{"formula": "rhombohedral Sb4Te2Se", "sg": "#166", "xc": "r2SCAN+rVV10", "formation energy per atom [eV/atom]": -0.14}
{"formula": "rhombohedral Ti2Ni2Zn3", "sg": "#166", "xc": "r2SCAN", "formation energy per atom [eV/atom]": -0.31}
{"formula": "orthorhombic Ta3Ti3WIr5", "sg": "#65", "case": "2/2 SL", "xc": "HSE06", "formation energy per atom [eV/atom]": -0.72}
{"formula": "cubic ZrCoBi", "sg": "#216", "xc": "r2SCAN+rVV10", "formation energy per atom [eV/atom]": -0.43}
{"formula": "SbSF", "sg": "Pnma", "xc": "SCAN+rVV10", "formation energy per atom [eV/atom]": -1.24}
{"formula": "rhombohedral SrCd2UO6", "sg": "#146", "xc": "r2SCAN", "formation energy per atom [eV/atom]": -2.49}
{"formula": "monoclinic Mn2Ru5", "sg": "#15", "xc": "r2SCAN", "formation energy per atom [eV/atom]": -0.01}
{"formula": "tetragonal NaCdInF6", "sg": "#102", "xc": "r2SCAN", "formation energy per atom [eV/atom]": -2.76}
{"formula": "tetragonal Mg2ZrPt3", "sg": "#123", "xc": "r2SCAN+SOC", "formation energy per atom [eV/atom]": -0.92}
{"formula": "orthorhombic Al3Si2", "sg": "#51", "xc": "r2SCAN", "formation energy per atom [eV/atom]": 0.09}
{"formula": "orthorhombic In2GaSb3", "sg": "#36", "xc": "r2SCAN", "formation energy per atom [eV/atom]": -0.22}
{"formula": "HgZn4S5", "sg": "I-4", "xc": "LDA", "remark": "doubtful: it includes the strain energy of another functional's geometry", "formation energy per atom [eV/atom]": -0.76}
{"formula": "trigonal Sr3Al2HfO9", "sg": "#164", "xc": "r2SCAN", "formation energy per atom [eV/atom]": -3.10}
{"formula": "trigonal BaScPd2Ga2", "sg": "#164", "xc": "PBEsol", "formation energy per atom [eV/atom]": -0.77}
{"formula": "LiTiPdIn", "sg": "F-43m", "xc": "PBEsol", "formation energy per atom [eV/atom]": -0.51}
{"formula": "NiCuSi4", "sg": "P4/mmm", "xc": "PBEsol", "formation energy per atom [eV/atom]": -0.15}